First-principles data

formula	symmetry	system	method	remark	result
Mg$_2$Si$_2$AsP$_3$	C2, monoclinic	As$_{\mathrm{P}}$ center, site 4c at 0.25 0.26 0.71, in the growth that favours it most	r2SCAN with HSE06 band edges	-	formation energy E$_f$ of the defect with charge 0 for a Fermi level at the top of the valence band 0.01 eV
AgMgAsO$_4$	I$\bar{4}$, tetragonal	Ag$_{\mathrm{Mg}}$ center	r2SCAN with HSE06 band edges	further charges may be stable	N$_{unpaired}$ (q = 0) 1; N$_{unpaired}$ (q = -1) 0.00
Mg$_3$Sb$_2$	P$\bar{3}$m1, trigonal	hole-type charge carriers	r2SCAN + SOC	The undoped crystal's own electrons and holes change the coefficient by 10 μV/K or more up to 10¹⁸ per cm³ at 600 K and up to 10¹⁹ at 900 K, and the second set's often at heavier doping and lower temperature too. Those values, of which some even have their sign reversed, hang on the gap, and on giving electrons and holes the same relaxation time. r2SCAN usually makes a gap too narrow. HSE06 gives these bands a gap of 0.48 eV	largest ratio of power factor to scattering time at 600 K with a thermopower of at least 100 μV/K in magnitude 9.0 ×10¹⁰ W/(m K² s); largest ratio of power factor to scattering time at 900 K with a thermopower of at least 100 μV/K in magnitude 18 ×10¹⁰ W/(m K² s)
Mg5CrAs4	R3m	-	r2SCAN+rVV10	-	heat of formation -0.63 eV per atom
YNiAl	Pnma	-	r2SCAN	-	ω$_p$ 3.22 eV; rms Fermi velocity ⟨v_F²⟩^(1/2) 3.72 ×10⁵ m/s; ρ·λ 19.6 ×10⁻¹⁶ Ω m²; minimum unscreened plasma frequency 2.62 eV; maximum plasma frequency 3.63 eV; ρλ product along the best axis 16.4 ×10⁻¹⁶ Ω m²
K$_3$BiNi$_2$O$_6$	C2/m, monoclinic	-	r2SCAN+U	-	calculated lowest direct bandgap 1.90 eV; calculated band gap including spin-orbit coupling 1.90 eV
NiIrTeO$_6$	P$\bar{3}$1c, trigonal	-	r2SCAN+U	-	Ir magnetic moment 0.44 μ_B
K$_4$GeO$_4$	P2$_1$/c, monoclinic	-	r2SCAN	-	stiffness coefficient c$_{46}$ -3.5 GPa
AgAlSi2O6	C2/c	Al 2p core level, reference: aluminium, in space group 225	r2SCAN	-	core-level binding energy referenced to the VBM 72.99 eV; core-electron binding energy shift (ΔCEBE) 0.29 eV; initial-state core-level shift -2.52 eV; final-state contribution to the core-level shift 2.81 eV
Sr$_2$MgPuO$_6$	P2$_1$/c, monoclinic	-	r2SCAN	-	calculated band gap E$_g$ 1.60 eV
BaCaGa$_4$O$_8$	Imm2, orthorhombic	Ga$_{\mathrm{Ca}}$ center, in the growth that favours it most	r2SCAN with HSE06 band edges	-	formation energy E$_f$ of the defect with charge +1 for a Fermi level at the top of the valence band -1.43 eV; formation energy E$_f$ of the defect with charge 0 for a Fermi level at the top of the valence band 2.67 eV; formation energy E$_f$ of the defect with charge -1 for a Fermi level at the top of the valence band 6.52 eV
Co$_2$RuZnC	P4/mmm, tetragonal	-	r2SCAN	-	slope of ln(magnetic moment) vs. ln(volume) 1.81; bulk modulus 213 GPa
farringtonite Mg3(PO4)2	P21/c	(011) surface, ending in O over Mg, O, P and O, from the bulk band edges	r2SCAN	-	surface ionization potential 8.26 eV
P6/mmm ThIr5(0001) on I41/amd TaBO4(110)	-	-	r2SCAN+rVV10	-	shortest interatomic distance across the interface 2.26 Å
Ca$_2$Mg$_3$Zn$_4$	C2/m, monoclinic	-	r2SCAN	-	average Bader volume of Ca 15.8 Å^3; average Bader volume of Mg 11.0 Å^3; average Bader volume of Zn 33.3 Å^3
C$_4$H$_{22}$Cl$_3$NdO$_{10}$	P$\bar{1}$, triclinic	-	r2SCAN+rVV10	-	stiffness coefficient c$_{24}$ 2.3 GPa; stiffness coefficient c$_{25}$ -2.9 GPa; stiffness coefficient c$_{26}$ 0.3 GPa; stiffness coefficient c$_{34}$ 3.7 GPa; stiffness coefficient c$_{35}$ -3.5 GPa; stiffness coefficient c$_{36}$ -4.9 GPa
W$_2$MoSe$_4$S$_2$	P3m1, trigonal	hole-type charge carriers	HSE06 + SOC	-	300 K Seebeck coefficient when doped to 1e+18 carriers per cubic centimeter 423 μV K⁻¹; 300 K Seebeck coefficient when doped to 1e+19 carriers per cubic centimeter 225 μV K⁻¹; 300 K Seebeck coefficient when doped to 1e+20 carriers per cubic centimeter 62 μV K⁻¹; 300 K Seebeck coefficient when doped to 1e+21 carriers per cubic centimeter 28 μV K⁻¹
BaPt2Au3	Cmmm	-	PET-OMat-S (machine-learned potential)	-	v$_t$ (polycrystal) 1.675 km s⁻¹; Debye temperature Θ$_D$ from the average sound velocity 201.0 K
antiperovskite Y$_3$AlC	-	-	r2SCAN, Reuss's bound at 300 K	-	B$_R$ (300 K, r2SCAN) 81.2 GPa
MnTiTaO$_6$	P4$_2$nm, tetragonal	-	HSE06	-	electronic contribution to the dielectric constant 5.48; optical refractive index 2.34; birefringence magnitude 0.287; below-bandgap Fresnel reflectance 0.161; electronic polarizability 14.1 Å³ per formula unit
TiNbV	P4/nmm, tetragonal	-	r2SCAN	-	magnetization M 0.00 μB/atom
Ca$_3$AsCl$_3$	Pm$\bar{3}$m, cubic	-	r2SCAN	-	magnetization M 0.00 μB/atom
TiPt$_5$Si	P4/mmm, tetragonal	-	r2SCAN	-	density of states at the Fermi level 0.20 per eV per atom
Zn$_5$In$_2$S$_8$	I$\bar{4}$m2, tetragonal	-	PBEsol	-	heat of formation -0.72 eV per atom
Cu2HgSnSeS3	Cm	Mg on Cu's site	HSE06	further charges may be stable	trap level E$_t$ − E$_v$ (1+/0) 0.62 eV; trap depth E$_c$ − E$_t$ (1+/0) 0.00 eV
I41/a SrWO4(001) on I-4 Cu2ZnSnS4(001), fit 2	-	-	r2SCAN+rVV10 with HSE06 band edges	-	valence band offset of SrWO$_4$ with respect to Cu$_2$ZnSnS$_4$ -3.43 eV; conduction band offset of SrWO$_4$ with respect to Cu$_2$ZnSnS$_4$ 1.19 eV
Sc$_6$Mg$_2$O	Fm$\bar{3}$m, cubic	-	r2SCAN	-	ω$_p$ 2.59 eV; rms Fermi velocity ⟨v_F²⟩^(1/2) 2.55 ×10⁵ m/s; ρ·λ 20.4 ×10⁻¹⁶ Ω m²; spin polarization of the current 34 %
MoCrC	P21/c	-	r2SCAN + SOC	-	MAE density 0.41 MJ/m³; magnetic anisotropy ΔE 0.088 meV per magnetic atom
PaOCl	C2/m, monoclinic	-	r2SCAN+rVV10	-	cell volume per atom 20.6 Å3/atom
bcc sodium (100)/hexagonal PtSb (10$\bar{1}$0)	-	-	r2SCAN+rVV10	-	work of separation 1.28 J/m^2; shortest interatomic distance across the interface 2.93 Å; Φ(Na) − Φ(PtSb) -1.97 eV
SrLuZn$_2$Si$_2$	P$\bar{3}$m1, trigonal	-	optB88-vdW	-	calculated band gap E$_g$ 0.00 eV
MgNiO$_2$	R$\bar{3}$m, rhombohedral	-	r2SCAN	-	bulk elastic modulus 191 GPa